First-principles data

| compound | symmetry | method | result |
|---|---|---|---|
| InKTe2 | I4/mcm | r2SCAN+SOC | conventional cell volume 563.5 Å³; number of atoms in the cell 16 |
| ZrHf3Se8 | P-42m | SevenNet-0 (machine-learned potential) | unit cell volume (12 atoms) 283.3 Å³ |